crystal	symmetry	method	result
Ba3Te2S	P-3m1	r²SCAN+rVV10 shifted to the HSE06 gap	static refractive index n(0) 2.28; ε∞ 5.18; index of refraction at 589 nm 2.46; Δn(λ → ∞) 0.013; optical birefringence at 589 nm 0.003; direct absorption edge (α = 1 μm⁻¹) 2.68 eV
K₃Mo₂NaO₈	C2/c, no. 15	r²SCAN shifted to the HSE06 gap	static refractive index n(0) 1.77; ε∞ 3.14; index of refraction at 589 nm 1.80; Δn(λ → ∞) 0.028; optical birefringence at 589 nm 0.030; Vd 34
Mg2SiTe4	Pnma	r²SCAN+rVV10 shifted to the HSE06 gap	static refractive index n(0) 2.75; ε∞ 7.54; index of refraction at 589 nm 3.07; Δn(λ → ∞) 0.147; optical birefringence at 589 nm 0.182; direct absorption edge (α = 1 μm⁻¹) 2.35 eV
Cd₂Fe₃O₈	C2, no. 5	r²SCAN+U shifted to the HSE06 gap	static refractive index n(0) 2.73; ε∞ 7.47; index of refraction at 589 nm 3.05; Δn(λ → ∞) 0.182; optical birefringence at 589 nm 0.426; direct absorption edge (α = 1 μm⁻¹) 1.52 eV
Ba₂O₆SrU	R-3, no. 148	r²SCAN shifted to the HSE06 gap	static refractive index n(0) 1.93; ε∞ 3.72; index of refraction at 589 nm 1.96; Δn(λ → ∞) 0.024; optical birefringence at 589 nm 0.025; Vd 36
Na3Dy3HfS8	R-3m	r²SCAN shifted to the HSE06 gap	static refractive index n(0) 2.27; ε∞ 5.15; index of refraction at 589 nm 2.40; Δn(λ → ∞) 0.167; optical birefringence at 589 nm 0.214; Vd 13
AgBiO₆Sr₂	P2₁/c, no. 14	r²SCAN shifted to the HSE06 gap	static refractive index n(0) 2.32; ε∞ 5.40; index of refraction at 589 nm 2.58; Δn(λ → ∞) 0.446; optical birefringence at 589 nm 0.684; direct absorption edge (α = 1 μm⁻¹) 2.64 eV
NiO₆RhTe	P4₂nm, no. 102	r²SCAN+U shifted to the HSE06 gap	static refractive index n(0) 2.77; ε∞ 7.65; index of refraction at 589 nm 1.90; Δn(λ → ∞) 0.192; optical birefringence at 589 nm 0.421; direct absorption edge (α = 1 μm⁻¹) 1.57 eV
LiC₅H₃O₄N₂·H₂O	P1, no. 1	r²SCAN+rVV10 shifted to the HSE06 gap	static refractive index n(0) 1.72; ε∞ 2.95; index of refraction at 589 nm 1.76; Δn(λ → ∞) 0.476; optical birefringence at 589 nm 0.541; Vd 22
Ag₃Cl₆Lu	R-3, no. 148	r²SCAN+rVV10 shifted to the HSE06 gap	static refractive index n(0) 1.90; ε∞ 3.63; index of refraction at 589 nm 1.94; Δn(λ → ∞) 0.017; optical birefringence at 589 nm 0.019; Vd 34
Ag₆AsS₆Sb	R3, no. 146	r²SCAN shifted to the HSE06 gap	static refractive index n(0) 2.72; ε∞ 7.41; index of refraction at 589 nm 3.02; Δn(λ → ∞) 0.153; optical birefringence at 589 nm 0.216; direct absorption edge (α = 1 μm⁻¹) 2.51 eV
RbNaNpO4	I4mm	r²SCAN shifted to the HSE06 gap	static refractive index n(0) 1.82; ε∞ 3.31; index of refraction at 589 nm 1.86; Δn(λ → ∞) 0.018; optical birefringence at 589 nm 0.001; Vd 26